1. Sr2RuTaO6 (11-2) surface (P2_1/c): DFT (r2SCAN) surface energy σ 1.43 J m-2
2. ordered Zn0.5Cd0.5Se0.25Te0.75 (R3m), periodic 2/2 multilayer: Stillinger-Weber (force field) volume 29.6 Å3/atom
3. Ni4Al3Ge (R-3m): DFT (r2SCAN) formation energy per atom -0.52 eV/atom
4. Ga2CrO5 (Cc): r2SCAN+U volume 9.8 Å3/atom
5. GeC6P2H18Cl4 (P2_1/c): r2SCAN+rVV10 G 7 GPa, Young's modulus E 17 GPa
6. TiNb14Al (P4/mmm): DFT (r2SCAN) plasma frequency 5.46 eV, root-mean-square Fermi velocity 4.02 ×10⁵ m/s, bulk resistivity × electron mean free path 6.99 ×10⁻¹⁶ Ω m², ħω_p,min 5.32 eV, maximum plasma frequency 5.74 eV, electrical resistivity times electron mean free path (ρ·λ) for transport along the best axis 6.34 ×10⁻¹⁶ Ω m²
7. ordered Ba1.5Sr0.5NiBiO6 (P-4m2): PET-OMAD-S (machine-learned potential) volume 13.3 Å3/atom
8. Ca2AsI (10-14) on a CdZnTe2 (100) [zincblende (110)] substrate, coincidence cell 2: r2SCAN+rVV10 with HSE06 band edges VBO (film − the substrate) 0.122 eV, CBO (film − the substrate) 0.697 eV